compound	space group	theory	result
AlNi6Se2	No. 107	DFT (r2SCAN)	unit-cell volume (18 atoms) 234.5 Å³; volume per atom 13.03 Å³
anatase-type ZrO2	No. 141	DFT (r2SCAN)	volume of the conventional unit cell 172.6 Å³; number of atoms in the cell 12